DFT results

r²SCAN+rVV10 gives Nd2(CN2)3 (space group C2/m) a unit-cell volume (22 atoms) of 307.6 Å³ and a volume per atom of 13.98 Å³.
DFT-LDA gives HfTi3S3Se5 (space group P3m1) a cell volume V of 236.7 Å³ and a number of formula units Z of 1.
GGA-PBEsol predicts that the yttrium indium sulfide Y3InS (space group Cmcm) has a volume of the unit cell of 507.6 Å³, a number of formula units Z of 4 and a volume per atom of 25.38 Å³.
HSE gives the silver gold indium antimonide Ag2Au6InSb (space group C2) a unit cell volume (20 atoms) of 373.6 Å³.
BEEF-vdW predicts that Nb2Ti2GeSi (space group P4mm) has a volume of the unit cell of 97.08 Å³ and a number of formula units Z of 1.
GGA-PBEsol predicts that the zirconium nitride Zr4N3 (space group I4/mmm) has a volume of the conventional unit cell of 189.5 Å³ and a number of formula units Z of 2.
HSEsol gives the cesium platinum antimonide Cs2PtSb2 (space group Cmcm) a conventional cell volume of 824.0 Å³ and a number of formula units Z of 4.
DFT-LDA predicts that Al4Si2SeS (space group I-4) has a unit cell volume of 352.1 Å³ and a number of formula units Z of 2.
PET-OMat-S (machine-learned potential) predicts that CrW3 (space group Fm-3m) has a volume of the conventional unit cell of 241.8 Å³, a number of atoms in the cell of 16 and a volume per atom of 15.12 Å³.
PET-OMat-S (machine-learned potential) gives CaPb4Te2Se3 (space group Cm) a conventional cell volume (20 atoms) of 632.6 Å³.
r²SCAN+U gives the sodium manganese chloride NaMnCl4 (space group Fdd2) a cell volume of 1166 Å³, a number of atoms in the cell of 48 and a volume per atom of 24.29 Å³.
PET-MAD-S 1.6 (machine-learned potential) predicts that the tantalum zirconium niobium silicide TaZr2NbSi4 (space group Pmmm) has a unit cell volume of 136.3 Å³ and a number of formula units Z of 1.